Computed values

DFT (PBE) gives CsNa2NbSe4 (space group I-42m) a density of 3.54 g/cm³, an energy above competing phases of 3 meV/atom and a cohesive energy of 3.59 eV/atom.
r2SCAN+U predicts that CrO2H (space group R-3m) has a density of 4.15 g/cm³ and an energy above competing phases of 15 meV/atom. As measured, CrO2H (bracewellite, Pnma) has a density of 4.286 g/cm³ (X-ray density).
r2SCAN+D4 gives SbCl3 (space group Pnma) a density of 3.24 g/cm³ and an energy above competing phases of -285 meV/atom. Measurements on it find a density of 3.14 g/cm³ (288 to 298 K).
DFT (PBE) predicts that fcc La has a density of 6.26 g/cm³, a cohesive energy of 4.23 eV/atom and a states at Fermi level of 2.15 per eV per atom. In the lab, it shows a density of 6.17 g/cm³ (β (cubic)). In the lab, La (P63/mmc) shows a cohesive energy of 427 kJ/mol, or 4.43 eV per atom (enthalpy of atomization).